Simulation summary

- tetragonal SrTiN2(001)/cubic ZnSe(110) junction: r2SCAN+rVV10 work of separation per unit area 0.803 J/m^2, shortest film–substrate distance 1.93 Å, dipole-induced potential shift at the interface -2.50 eV
- zinc zirconium chloride ZnZrCl6 (No. 163): r2SCAN+rVV10 nearest-neighbour bond length d(Zn–Cl) 2.46 Å, nearest-neighbour bond length d(Zr–Cl) 2.48 Å
- barium hafnium oxide Ba2HfO4 (No. 55): hybrid DFT (HSE06) theoretical energy band gap 4.40 eV
- MgZr3Pd12 intermetallic (No. 123): DFT (r2SCAN) Zr 4d partial density of states at the Fermi level per eV per Zr atom 0.36, Pd 4d partial density of states at the Fermi level per eV per Pd atom 0.13